First-principles data

We ran r2SCAN meta-GGA on BaAcTl2 in Amm2, no. 38 and found that its conventional cell volume (8 atoms) is 311.0 Å³.
When La2Cu2O5 in Cc, no. 9 is calculated with r²SCAN+U, the volume of the conventional unit cell is 477.7 Å³ and the number of formula units Z is 4.
We ran vdW-DF-cx on antifluorite magnesium germanide and found that its unit cell volume (Z = 4) is 265.8 Å³ and its volume per atom is 22.15 Å³.
We ran DFT-LDA on YGaN2 in P3m1 and found that its unit-cell volume is 56.97 Å³ and its number of atoms in the cell is 4.